Computed values

According to derived from G₀W₀@HSE06, KAuH3 (space group I4/mmm, tetragonal) (start: HSE06) has a ΔE_g (G₀W₀ − HSE06) of 0.80 eV.
According to derived from G₀W₀@HSE06, K3HgCl3 (space group Pm-3m, cubic) has a ΔE_g (G₀W₀ − HSE06) of 2.24 eV.